Compound  Space group  Method  net magnetic moment μ [μB per atom]
monoclinic K2Cu2NiF6  C2/m  r²SCAN+U  0.00